DFT results

| Crystal | Symmetry | Functional | Result |
|---|---|---|---|
| AlCo₅ | Amm2, no. 38 | GGA-PBEsol | unit cell volume (Z = 2) 128.9 Å³; volume per atom 10.74 Å³ |
| Ga₄NiPt | P4/mmm, no. 123 | r²SCAN | unit cell volume (Z = 1) 96.66 Å³; volume per atom 16.11 Å³ |